Computed values

Within Stillinger-Weber (force field), tetragonal cadmium mercury telluride Cd₃Hg₂Te₅ in I4̄m2 is found to have a unit-cell volume of 677.4 Å³, a number of formula units Z of 2 and a volume per atom of 33.87 Å³.

Within HSE03, hexagonal YOs intermetallic in P6₃/mmc is found to have a unit-cell volume of 93.45 Å³ and a number of formula units Z of 2.

Within r2SCAN+U, monoclinic copper magnesium vanadium oxide CuMg₂V₂O₈ in P2₁/c is found to have a unit-cell volume of 287.3 Å³ and a number of formula units Z of 2.

LiZr5Sn3 in P63/mcm was studied in r²SCAN, where its unit-cell volume equals 387.5 Å³ and its number of atoms in the cell equals 18.

monoclinic gadolinium cobalt germanide Gd₃Co₂Ge₄ in C2/m was studied in r²SCAN, where its unit-cell volume (18 atoms) equals 346.1 Å³.

Within MACE-MPA-0 (machine-learned potential), monoclinic aluminum gallium oxide Al₃GaO₆ in Cm is found to have a unit-cell volume of 200.5 Å³ and a number of formula units Z of 2.

Within r²SCAN, Pd13B2 in P-1 is found to have a unit-cell volume of 211.1 Å³ and a number of atoms in the cell of 15.

cubic TiWTaAl intermetallic in F4̄3m was studied in r²SCAN, where its unit-cell volume (Z = 4) equals 259.7 Å³.

hexagonal Fe₂CoNi intermetallic in P6̄m2 was studied in MACE-MPA-0 (machine-learned potential), where its unit-cell volume equals 46.59 Å³, its number of atoms in the cell equals 4 and its volume per atom equals 11.65 Å³.

HfTiSe4 in Pm was studied in SevenNet-0 (machine-learned potential), where its unit-cell volume (6 atoms) equals 132.7 Å³ and its volume per atom equals 22.12 Å³.

Within GGA-PBEsol, rhombohedral Cu₃AsSe₃S in R3m is found to have a unit-cell volume (hexagonal axes) of 484.3 Å³, a number of atoms in the cell of 24 and a volume per atom of 20.18 Å³.

rhombohedral In₂SeS in R3m was studied in r2SCAN+rVV10, where its unit-cell volume (hexagonal axes) equals 334.2 Å³, its number of formula units Z equals 3 and its volume per atom equals 27.85 Å³.